Simulation summary

| Formula | Symmetry | Theory | Result |
|---|---|---|---|
| PdTi2Se6 | C2/m, #12 | r²SCAN+rVV10 | Pd-4d N(E_F) per eV per Pd atom 0.13; Ti-3d N(E_F) per eV per Ti atom 0.25; Se-4p N(E_F) per eV per Se atom 0.26 |
| Hf3NbFe4 | P4/mmm, #123 | DFT-r2SCAN | Hf-5d N(E_F) per eV per Hf atom 0.29; Nb-4d N(E_F) per eV per Nb atom 0.72; Fe-3d N(E_F) per eV per Fe atom 0.42 |
| Y2CoIr3Ge4 | P-4m2, #115 | DFT-r2SCAN | Y-4d N(E_F) per eV per Y atom 0.67; Co-3d N(E_F) per eV per Co atom 0.81; Ir-5d N(E_F) per eV per Ir atom 0.49; Ge-4s N(E_F) per eV per Ge atom 0.033; Ge-4p N(E_F) per eV per Ge atom 0.34 |
| Ta2Zn3Ge | P6_3/mmc, #194 | DFT-r2SCAN | Ta-5d N(E_F) per eV per Ta atom 0.54; Zn-3d N(E_F) per eV per Zn atom 0.012; Ge-4s N(E_F) per eV per Ge atom 0.009; Ge-4p N(E_F) per eV per Ge atom 0.12 |
| CoRh5Zn4 | P4/mmm, #123 | DFT-r2SCAN | Co-3d N(E_F) per eV per Co atom 0.54; Rh-4d N(E_F) per eV per Rh atom 0.65; Zn-3d N(E_F) per eV per Zn atom 0.020 |
| Cs2CdZnSb2 | Ibam, #72 | r²SCAN+rVV10 | Cd-4d N(E_F) per eV per Cd atom 0.007; Zn-3d N(E_F) per eV per Zn atom 0.007; Sb-5s N(E_F) per eV per Sb atom 0.001; Sb-5p N(E_F) per eV per Sb atom 0.27 |
| Ni2CuZn | Cm, #8 | DFT-r2SCAN | Ni-3d N(E_F) per eV per Ni atom 0.91; Cu-3d N(E_F) per eV per Cu atom 0.15; Zn-3d N(E_F) per eV per Zn atom 0.010 |
| Cu3FeS4 | I-42m | DFT-r2SCAN | Cu-3d N(E_F) per eV per Cu atom 0.47; Fe-3d N(E_F) per eV per Fe atom 0.16; S-3p N(E_F) per eV per S atom 0.51 |
| Cr4Mn | I4/m, #87 | DFT-r2SCAN | Cr-3d N(E_F) per eV per Cr atom 0.44; Mn-3d N(E_F) per eV per Mn atom 0.54 |
| SrRhSn5 | P4/mmm, #123 | DFT-r2SCAN | Sr-4d N(E_F) per eV per Sr atom 0.12; Rh-4d N(E_F) per eV per Rh atom 0.33; Sn-5s N(E_F) per eV per Sn atom 0.053; Sn-5p N(E_F) per eV per Sn atom 0.23 |
| Zr4PdCu3 | Cm, #8 | DFT-r2SCAN | Zr-4d N(E_F) per eV per Zr atom 1.03; Pd-4d N(E_F) per eV per Pd atom 0.18; Cu-3d N(E_F) per eV per Cu atom 0.13 |
| Pt8ZnB2 | C2/m, #12 | DFT-r2SCAN | Pt-5d N(E_F) per eV per Pt atom 0.43; Zn-3d N(E_F) per eV per Zn atom 0.011; B-2p N(E_F) per eV per B atom 0.16 |